## ZrRhCu2 (space group Pmmn)
DFT-r2SCAN results
magnetic moment: 0.00 μB/formula unit

## LiInSe2 (space group Pna21)
r2SCAN+rVV10 results
magnetic moment: 0.00 μB/formula unit

## Hf2FeRh2Sn2 (space group #115)
DFT (LDA) results
magnetic moment: 0.00 μB/formula unit

## K3SrFeO3 (space group #63)
DFT-r2SCAN results
magnetic moment: 0.00 μB/formula unit

## Bi2MnO4 (space group #135)
r2SCAN+rVV10 results
magnetic moment: 0.00 μB/formula unit

## MnFeNi6 (space group #225)
DFT-PBE results
magnetic moment: 9.79 μB/formula unit

## RuPd2Pt6 (space group #71)
vdW-DF2 results
remark: doubtful; another spin order may be lower
magnetic moment: 4.66 μB/formula unit

## iron selenide (space group #225)
RPBE results
remark: not the ground state
magnetic moment: 3.30 μB/formula unit

## HgMnPd (space group #129)
rMS-RPBEl results
remark: not the ground state
magnetic moment: 3.45 μB/formula unit

## ZrCrSi4C6 (space group #25)
DFT-PBEsol results
magnetic moment: 0.2 μB/formula unit

## NaCaLuF6 (space group #143)
PBE0 results
magnetic moment: 0.00 μB/formula unit

## Bi3ZnGe3As5O24 (space group #143)
DFT-HSE06 results
magnetic moment: 0.00 μB/formula unit

## CaSc4 (space group I4/mmm)
DFT-r2SCAN results
magnetic moment: 0.00 μB/formula unit

## rock-salt PbTe (space group Fm-3m)
DFT-r2SCAN results
magnetic moment: 0.00 μB/formula unit

## Mg2CuAs2O8 (space group #2)
PBEsol+SOC results
remark: other calculations of this phase find no net moment
magnetic moment: 1.00 μB/formula unit

## Be3(BO3)2 (space group #167)
DFT-r2SCAN results
magnetic moment: 0.00 μB/formula unit

## Sn3TeS6 (space group #5)
r2SCAN+rVV10 results
magnetic moment: 0.00 μB/formula unit

## Mn2Ga4O9 (space group #15)
r2SCAN+U results
magnetic moment: 0.00 μB/formula unit

## CoPtCu (space group #107)
DFT-PBEsol results
remark: another spin order may be lower
magnetic moment: 2.10 μB/formula unit

## EuAg2Si2 (space group I4/mmm)
OFR2 results
remark: other calculations of this phase find no net moment
magnetic moment: 6.74 μB/formula unit

## Rb2Ba(CO3)2 (space group R-3m)
r2SCAN+rVV10 results
magnetic moment: 0.00 μB/formula unit

## CuVO4 (space group Imma)
r2SCAN+U+rVV10 results
magnetic moment: 0.00 μB/formula unit

## Ti2SnO6 (space group P42/mnm)
DFT-r2SCAN results
magnetic moment: 0.00 μB/formula unit

## CdNi3O4 (space group P1)
PBE+U results
magnetic moment: 0.00 μB/formula unit

## Li3IrPd4Zn4In4 (space group Fm-3m)
rev-vdW-DF2 results
magnetic moment: 0.00 μB/formula unit

## Cs4Rb2Mn2O5 (space group C2/m)
DFT-r2SCAN results
magnetic moment: 0.00 μB/formula unit

## Cd5CrNi2O8 (space group #123)
HSEsol results
remark: another spin order may be lower
magnetic moment: 6.17 μB/formula unit

## Fe14O21·2H2O (space group #5)
r2SCAN+U+rVV10 results
magnetic moment: 0.00 μB/formula unit

## BaVF7 (space group P21/m)
PBE+U results
magnetic moment: 0.00 μB/formula unit

## ZnZr4N3 (space group P63/mmc)
DFT-r2SCAN results
magnetic moment: 0.00 μB/formula unit

## LiMg6ScO8 (space group #225)
r2SCAN+rVV10 results
magnetic moment: 0.00 μB/formula unit

## Hf2Ti6MnB18 (space group R-3m)
DFT-r2SCAN results
magnetic moment: 3.46 μB/formula unit